1. HgSbP [P3m1, No. 156]: r2SCAN+rVV10 mercury 5d occupation number per atom 9.9, band center ε_5d − EF of occupied Hg states -7.23 eV, antimony 5s occupation number per atom 1.8, band center ε_5s − EF of occupied Sb states -9.48 eV, antimony 5p occupation number per atom 3.1, band center ε_5p − EF of occupied Sb states -4.21 eV
2. SrCu6Si2 [P4/mmm]: DFT-r2SCAN copper 3d occupation number per atom 9.8, band center ε_3d − EF of occupied Cu states -3.19 eV, silicon 3p occupation number per atom 3.5, band center ε_3p − EF of occupied Si states -3.18 eV
3. KVH2Cl8 [P-1, No. 2]: r2SCAN+rVV10 chlorine 3p occupation number per atom 5.3, normalized first moment of the occupied Cl 3p projected density of states about the VBM -1.81 eV
4. La2Zn7In [P-4m2]: DFT-r2SCAN indium 5s occupation number per atom 1.4, band center ε_5s − EF of occupied In states -5.72 eV, indium 5p occupation number per atom 3.1, band center ε_5p − EF of occupied In states -2.46 eV
5. Zr4Ru7As6 [Im-3m, No. 229]: DFT-r2SCAN zirconium 4d occupation number per atom 3.0, band center ε_4d − EF of occupied Zr states -3.28 eV, ruthenium 4d occupation number per atom 7.3, band center ε_4d − EF of occupied Ru states -2.75 eV, arsenic 4s occupation number per atom 1.5, band center ε_4s − EF of occupied As states -12.54 eV
6. Pt12AuIn3 [P4/mmm, No. 123]: DFT-r2SCAN indium 5p occupation number per atom 2.1, band center ε_5p − EF of occupied In states -4.78 eV
7. Fe3Cr2V(PO4)6 [P1, No. 1]: r2SCAN+U iron 3d occupation number per atom 5.6, normalized first moment of the occupied Fe 3d projected density of states about the VBM -7.11 eV, chromium 3d occupation number per atom 4.0, normalized first moment of the occupied Cr 3d projected density of states about the VBM -4.01 eV, vanadium 3d occupation number per atom 3.1, normalized first moment of the occupied V 3d projected density of states about the VBM -2.38 eV
8. MgNiB4 [Pbam]: DFT-r2SCAN nickel 3d occupation number per atom 8.6, band center ε_3d − EF of occupied Ni states -3.18 eV, boron 2p occupation number per atom 2.8, band center ε_2p − EF of occupied B states -4.88 eV
9. FeCo2 [P2/m]: DFT-r2SCAN iron 3d occupation number per atom 6.7, band center ε_3d − EF of occupied Fe states -3.04 eV, cobalt 3d occupation number per atom 7.7, band center ε_3d − EF of occupied Co states -3.19 eV
10. KCu4Se3 [P4/mmm, No. 123]: DFT-r2SCAN potassium 3p occupation number per atom 6.0, band center ε_3p − EF of occupied K states -14.51 eV, copper 3d occupation number per atom 9.8, band center ε_3d − EF of occupied Cu states -2.29 eV, selenium 4p occupation number per atom 5.0, band center ε_4p − EF of occupied Se states -3.73 eV
11. Fr2NaTlCl6 [Fm-3m, No. 225]: r2SCAN+rVV10 thallium 6s occupation number per atom 1.0, normalized first moment of the occupied Tl 6s projected density of states about the VBM -5.62 eV, thallium 6p occupation number per atom 1.4, chlorine 3p occupation number per atom 5.6, normalized first moment of the occupied Cl 3p projected density of states about the VBM -0.87 eV
12. Nb2Zn2Al [Cmmm, No. 65]: DFT-r2SCAN niobium 4d occupation number per atom 4.6, band center ε_4d − EF of occupied Nb states -2.05 eV, zinc 3d occupation number per atom 9.9, band center ε_3d − EF of occupied Zn states -7.51 eV, aluminum 3p occupation number per atom 2.5, band center ε_3p − EF of occupied Al states -3.24 eV
13. valentinite (Sb2O3): DFT-r2SCAN antimony 5s occupation number per atom 1.5, normalized first moment of the occupied Sb 5s projected density of states about the VBM -6.44 eV, antimony 5p occupation number per atom 1.6, normalized first moment of the occupied Sb 5p projected density of states about the VBM -3.76 eV, oxygen 2p occupation number per atom 5.0, normalized first moment of the occupied O 2p projected density of states about the VBM -3.49 eV
14. Mn2HfTiO6 [R3]: r2SCAN+U oxygen 2p occupation number per atom 5.0, normalized first moment of the occupied O 2p projected density of states about the VBM -3.52 eV
15. Ba12P6N [R-3, No. 148]: r2SCAN+rVV10 barium 5p occupation number per atom 6.0, band center ε_5p − EF of occupied Ba states -14.26 eV, phosphorus 3p occupation number per atom 4.8, band center ε_3p − EF of occupied P states -2.10 eV, nitrogen 2p occupation number per atom 4.8, band center ε_2p − EF of occupied N states -1.95 eV
16. CePtIn [P-62m, No. 189]: DFT-r2SCAN indium 5s occupation number per atom 1.1, band center ε_5s − EF of occupied In states -5.66 eV, indium 5p occupation number per atom 2.0, band center ε_5p − EF of occupied In states -2.49 eV
17. La8IrCu2 [C2/m]: DFT-r2SCAN lanthanum 5d occupation number per atom 2.3, band center ε_5d − EF of occupied La states -1.39 eV, lanthanum 4f occupation number per atom 0.1, band center ε_4f − EF of occupied La states -1.27 eV, iridium 5d occupation number per atom 8.0, band center ε_5d − EF of occupied Ir states -2.61 eV
18. Hf4N3 [R3m, No. 160]: DFT-r2SCAN hafnium 5d occupation number per atom 2.6, band center ε_5d − EF of occupied Hf states -3.35 eV, nitrogen 2p occupation number per atom 4.1, band center ε_2p − EF of occupied N states -5.49 eV
19. CsRbGeCl4 [I4mm]: r2SCAN+rVV10 cesium 5p occupation number per atom 6.0, normalized first moment of the occupied Cs 5p projected density of states about the VBM -8.20 eV, rubidium 4p occupation number per atom 6.0, normalized first moment of the occupied Rb 4p projected density of states about the VBM -10.98 eV, germanium 4s occupation number per atom 1.9, normalized first moment of the occupied Ge 4s projected density of states about the VBM -6.68 eV
20. SrZn3 [Pmmn]: DFT-r2SCAN zinc 3d occupation number per atom 10, band center ε_3d − EF of occupied Zn states -7.57 eV
21. Sr3PdSn3Ge2 [P-62m]: DFT-r2SCAN germanium 4s occupation number per atom 1.7, band center ε_4s − EF of occupied Ge states -8.13 eV, germanium 4p occupation number per atom 3.4, band center ε_4p − EF of occupied Ge states -2.05 eV
22. CuNiSnS4 [Imma]: DFT-r2SCAN tin 5p occupation number per atom 2.0, sulfur 3p occupation number per atom 4.7, band center ε_3p − EF of occupied S states -3.54 eV
23. TiTa5W4 [P4/mmm, No. 123]: DFT-r2SCAN titanium 3d occupation number per atom 2.9, band center ε_3d − EF of occupied Ti states -1.15 eV, tantalum 5d occupation number per atom 4.0, band center ε_5d − EF of occupied Ta states -2.03 eV, tungsten 5d occupation number per atom 5.0, band center ε_5d − EF of occupied W states -2.05 eV
24. Tl3NbS4 [P-1, No. 2]: r2SCAN+rVV10 thallium 6s occupation number per atom 1.9, normalized first moment of the occupied Tl 6s projected density of states about the VBM -3.73 eV, thallium 6p occupation number per atom 0.9, niobium 4d occupation number per atom 3.8, sulfur 3p occupation number per atom 4.5, normalized first moment of the occupied S 3p projected density of states about the VBM -1.71 eV
25. La8P3OTe4 [R-3m, No. 166]: r2SCAN+rVV10 lanthanum 5d occupation number per atom 2.0, band center ε_5d − EF of occupied La states -2.84 eV, lanthanum 4f occupation number per atom 0.2, band center ε_4f − EF of occupied La states -2.27 eV, phosphorus 3p occupation number per atom 3.7, band center ε_3p − EF of occupied P states -2.68 eV
26. CsPa2F11 [Ibam]: DFT-r2SCAN fluorine 2p occupation number per atom 5.4, normalized first moment of the occupied F 2p projected density of states about the VBM -1.31 eV
27. TaW2Si6 [C222, No. 21]: DFT-r2SCAN tantalum 5d occupation number per atom 4.6, band center ε_5d − EF of occupied Ta states -3.41 eV, tungsten 5d occupation number per atom 5.4, band center ε_5d − EF of occupied W states -3.55 eV, silicon 3p occupation number per atom 2.7, band center ε_3p − EF of occupied Si states -5.30 eV
28. ordered Mg0.5Zn0.5Cu2 [F-43m, No. 216]: DFT-r2SCAN copper 3d occupation number per atom 9.8, band center ε_3d − EF of occupied Cu states -3.19 eV, zinc 3d occupation number per atom 10, band center ε_3d − EF of occupied Zn states -7.50 eV
29. NaAgCa2Br6 [R3, No. 146]: r2SCAN+rVV10 silver 4d occupation number per atom 9.9, normalized first moment of the occupied Ag 4d projected density of states about the VBM -1.69 eV, bromine 4p occupation number per atom 5.7, normalized first moment of the occupied Br 4p projected density of states about the VBM -1.95 eV
30. Sc2NiPtGa4 [Amm2, No. 38]: DFT-r2SCAN scandium 3d occupation number per atom 1.8, band center ε_3d − EF of occupied Sc states -2.09 eV, nickel 3d occupation number per atom 8.9, band center ε_3d − EF of occupied Ni states -1.97 eV, platinum 5d occupation number per atom 8.9, band center ε_5d − EF of occupied Pt states -4.09 eV
31. TaMo [Cmmm, No. 65]: DFT-r2SCAN tantalum 5d occupation number per atom 4.0, band center ε_5d − EF of occupied Ta states -2.03 eV, molybdenum 4d occupation number per atom 5.2, band center ε_4d − EF of occupied Mo states -2.15 eV
32. La4PtIn [F-43m, No. 216]: DFT-r2SCAN indium 5s occupation number per atom 1.2, band center ε_5s − EF of occupied In states -5.36 eV, indium 5p occupation number per atom 2.1, band center ε_5p − EF of occupied In states -1.73 eV